Formula  Space group  Functional  Remark  E − E(Pna21 ordering) [meV per atom]
CdHgS2  P21  B3LYP  doubtful: it includes the strain energy of another functional's geometry  -0.257